{"formula": "BaSc2Si3O10", "sg": "P21/m, #11", "xc": "r2SCAN meta-GGA", "rms displacement of Ba along the a axis at 298 K [Å]": 0.086, "r.m.s. amplitude of vibration of barium parallel to the b axis at 298 K [Å]": 0.089, "square root of the c-axis mean-square displacement (MSD) of Ba at 298 K [Å]": 0.075, "rms displacement of Sc along the a axis at 298 K [Å]": 0.070, "r.m.s. amplitude of vibration of scandium parallel to the b axis at 298 K [Å]": 0.068, "square root of the c-axis mean-square displacement (MSD) of Sc at 298 K [Å]": 0.065}
{"formula": "CsAgNpS3", "sg": "Cmcm, #63", "xc": "r2SCAN+rVV10", "vibrational free energy F_vib at T = 50 K [meV/atom]": 28, "vibrational free energy F_vib at T = 100 K [meV/atom]": 22, "vibrational free energy F_vib at T = 200 K [meV/atom]": -1, "vibrational free energy F_vib at T = 298 K [meV/atom]": -35, "vibrational free energy F_vib at T = 600 K [meV/atom]": -182, "vibrational free energy F_vib at T = 1000 K [meV/atom]": -436}